Computed values

formula  symmetry  functional  magnetic moment per formula unit [μB]
Heusler HfCo2Sn  Fm-3m  r²SCAN  2.0